Calculated properties

gamma-FeSi2 was studied in PBEsol+DMFT, where its electronic specific heat coefficient Cel/T equals 9.846 mJ/(mol K²).